Simulation summary

Ag2Ba5OPd (space group #36) | r2SCAN | EFG Vzz (O): -1.05 ×10²¹ V/m² | oxygen electric field gradient (EFG) asymmetry parameter: 0.02 | O quadrupolar coupling constant CQ (absolute value): 0.649 MHz | maximum oxygen nuclear quadrupole resonance (NQR) frequency: 0.195 MHz
KLaO6Sn2 (space group #123) | MACE-MPA-0 (machine-learned potential) | average volume per atom: 13.8 A^3/atom
LiTlReCl6 (space group P-31c) | r²SCAN+rVV10 shifted to the HSE06 gap | static refractive index n(0): 1.94 | high-frequency relative permittivity: 3.75 | real part of the complex refractive index at 589 nm: 2.02 | long-wavelength birefringence: 0.041 | double refraction for 589 nm light: 0.054 | Abbe coefficient: 13
LiMgNbO4 (space group #95) | derived from HSE06, and from the study of self-trapping (r²SCAN, with the carrier's self-interaction removed), with any spin-orbit correction | calculated energy gap, corrected for any spin-orbit coupling, minus the depth of the self-trapped electron state below the CBM: 3.53 eV
S2SeY2 (space group #71) | HSEsol | electron band mass: 0.43 m_e
Sc2TeS2 (space group Immm), N on Te's site, in the growth that favours it most | r²SCAN+rVV10 with HSE06 band edges | defect formation energy at mid-gap: 2.48 eV
Mn2PtS6 (space group #12) | r²SCAN+rVV10 and HSE06 | static relative permittivity: 16.5
AsB4P3 (space group #8) | r2SCAN | mh* (harmonic average over directions): 0.331 m_e | frequency of the highest optical mode at Γ in the computed cell: 790.8 cm-1 | ΔH_mix relative to BP (P63mc) and BAs (P63mc): 12.89 meV per atom
CaK2S4Zr (space group #10) | PBEsol | min. optical phonon freq. at Γ (imag. as negative): 76.07 cm-1
Cs2F6KV (space group #166) | r²SCAN + SOC | spin-only saturation magnetization μ₀M_s: 0.13 T
Ag2Au2Mg3 (space group #12) | r2SCAN | silver 4d density of states at the Fermi energy per eV per silver atom: 0.029 | gold 5d density of states at the Fermi energy per eV per gold atom: 0.047
Au2LaO4 (space group #15), evaluated at temperature T = 300 K | r2SCAN | phononic part of the thermal conductivity: 7.9 W m-1 K-1 | lattice thermal conductivity κl in the absence of isotopic disorder: 7.9 W m-1 K-1 | lattice contribution to the thermal conductivity with 100 nm grains: 5.0 W m-1 K-1 | lattice thermal diffusivity αL: 3.2 mm²/s | isochoric heat capacity Cv: 2.45 MJ/(m³ K) | specific-heat-weighted anharmonic phonon linewidth in percent of frequency: 2.0
ordered In0.5Ga0.25Al0.25P (space group #156), pressure: 2 GPa | HSE06 | calculated direct band gap: 1.618 eV
ordered InP0.25As0.75 (space group #6), H_i×, 32-atom simulation cell | r2SCAN | calculated widest gap in the density of states around EF: 0.345 eV | calculated energy separation between the highest filled and lowest empty states: 0.000 eV
L21 Co2MnSi, evaluated at temperature T = 300 K | r2SCAN | median mean free path of heat carriers: 28 nm | median speed of heat-carrying phonons: 3.2 km/s | thermal-conductivity-weighted median phonon lifetime: 10 ps
Hf4Au4InGa3 (space group P-43m), at 1 GPa | DD-r²SCANH | calculated electronic band gap: 0.83 eV
perovskite F3KMg, Vac_F | r²SCAN with HSE06 band edges | (1+/0) defect level above the top of the valence band: 6.97 eV | (1+/0) defect level below the bottom of the conduction band: 2.64 eV | (0/1-) defect level above the top of the valence band: 8.59 eV | (0/1-) defect level below the bottom of the conduction band: 1.02 eV
LiSr3NbO6 (space group R-3c), electrons | r²SCAN + SOC | absolute Seebeck coefficient S(T = 300 K) at doping level N = 1e+18 cm⁻³: -670 uV/K | absolute Seebeck coefficient S(T = 300 K) at doping level N = 1e+19 cm⁻³: -472 uV/K | absolute Seebeck coefficient S(T = 300 K) at doping level N = 1e+20 cm⁻³: -279 uV/K | absolute Seebeck coefficient S(T = 300 K) at doping level N = 1e+21 cm⁻³: -111 uV/K
F7HITl (space group #2) | r2SCAN | ΔE_hull: 0.0 meV per atom | energy of cohesion: 2.95 eV/atom | ρ: 5.09 g/cm^3 | E_form (SOC): -1.734 eV/atom
ordered Ta0.75Nb0.25P2 (space group #1) | MACE-MPA-0 (machine-learned potential) | transverse acoustic velocity vT in polycrystalline form: 3.135 km/s | θD from elastic constants: 413.4 K
GaSeCl (space group Pmn21) | r²SCAN+rVV10 | shortest Ga–Cl bond length: 2.15 angstrom | shortest Ga–Se bond length: 2.42 angstrom
C13H8Br3CuN2O (space group Pc) | r²SCAN+rVV10 | EFG Vzz (Cu): 12.8 ×10²¹ V/m² | copper electric field gradient (EFG) asymmetry parameter: 0.36 | Cu quadrupolar coupling constant CQ (absolute value): 67.8 MHz | maximum copper nuclear quadrupole resonance (NQR) frequency: 34.6 MHz | EFG Vzz (O): 14.3 ×10²¹ V/m² | oxygen electric field gradient (EFG) asymmetry parameter: 0.34
C5H8NO4Tl (space group #4) | r²SCAN+rVV10 | second-order elastic constant C44: 6.0 GPa | second-order elastic constant C55: 5.8 GPa | second-order elastic constant C66: 12.4 GPa | second-order elastic constant C15: 3.6 GPa | second-order elastic constant C25: -0.1 GPa | second-order elastic constant C35: 5.5 GPa
C8H12Cl4N4S2Zn (space group #2) | r²SCAN+rVV10 | effective hole mass 20° away from the [1−10] direction: 1.5 m_e | effective hole mass along a direction tilted 5° from the c axis: 3.6 m_e | effective hole mass 18° away from the [110] direction: 6.2 m_e